First-principles data

r2SCAN predicts that Al12 Ce3 Ru4 (space group P6$_3$/mmc) has a volume-normalized absorption cross section of a small nanosphere in water (400–700 nm) of 13 μm²/μm³ and a volume-normalized absorption cross section of a small nanosphere in water (700–1350 nm) of 4.5 μm²/μm³.
r2SCAN predicts that Bi1 C2 Sb1 Sc4 (space group P$\bar{6}$m2) has a volume-normalized absorption cross section of a small nanosphere in water (400–700 nm) of 18 μm²/μm³ and a volume-normalized absorption cross section of a small nanosphere in water (700–1350 nm) of 4.6 μm²/μm³.
r2SCAN predicts that Ga1 Ir1 Pd1 Sc1 (space group F$\bar{4}$3m) has a volume-normalized absorption cross section of a small nanosphere in water (400–700 nm) of 19 μm²/μm³ and a volume-normalized absorption cross section of a small nanosphere in water (700–1350 nm) of 7.3 μm²/μm³.
r2SCAN gives Au2 Ni1 Sc1 (space group I$\bar{4}$m2) a volume-normalized absorption cross section of a small nanosphere in water (400–700 nm) of 12 μm²/μm³ and a volume-normalized absorption cross section of a small nanosphere in water (700–1350 nm) of 3.6 μm²/μm³.
r2SCAN predicts that Pd2PtAu8 (space group C2/m) has a volume-normalized absorption cross section of a small nanosphere in water (400–700 nm) of 21 μm²/μm³ and a volume-normalized absorption cross section of a small nanosphere in water (700–1350 nm) of 5.3 μm²/μm³.
r2SCAN predicts that Ni1 Ru5 Sc6 (space group Immm) has a volume-normalized absorption cross section of a small nanosphere in water (400–700 nm) of 15 μm²/μm³ and a volume-normalized absorption cross section of a small nanosphere in water (700–1350 nm) of 8.9 μm²/μm³.
r2SCAN predicts that Cu3 Sc2 Y1 (space group P4/mmm) has a volume-normalized absorption cross section of a small nanosphere in water (400–700 nm) of 28 μm²/μm³ and a volume-normalized absorption cross section of a small nanosphere in water (700–1350 nm) of 7.7 μm²/μm³.
r2SCAN predicts that Sc2PdZn3 (space group Fmmm) has a volume-normalized absorption cross section of a small nanosphere in water (400–700 nm) of 24 μm²/μm³ and a volume-normalized absorption cross section of a small nanosphere in water (700–1350 nm) of 5.1 μm²/μm³.
r2SCAN gives C2 Mn4 Si1 Zn1 (space group P$\bar{6}$m2) a volume-normalized absorption cross section of a small nanosphere in water (400–700 nm) of 13 μm²/μm³ and a volume-normalized absorption cross section of a small nanosphere in water (700–1350 nm) of 4.9 μm²/μm³.
r2SCAN predicts that ordered TiFeCoIn$_{0.5}$Al$_{0.5}$ (space group P$\bar{4}$m2) has a volume-normalized absorption cross section of a small nanosphere in water (400–700 nm) of 10 μm²/μm³ and a volume-normalized absorption cross section of a small nanosphere in water (700–1350 nm) of 5.6 μm²/μm³.
r2SCAN predicts that B2 Hf1 Mg2 Rh5 (space group P4/mbm) has a volume-normalized absorption cross section of a small nanosphere in water (400–700 nm) of 16 μm²/μm³ and a volume-normalized absorption cross section of a small nanosphere in water (700–1350 nm) of 6.7 μm²/μm³.
r2SCAN gives Sc2Pd9Au (space group P4/mmm) a volume-normalized absorption cross section of a small nanosphere in water (400–700 nm) of 12 μm²/μm³ and a volume-normalized absorption cross section of a small nanosphere in water (700–1350 nm) of 6.3 μm²/μm³.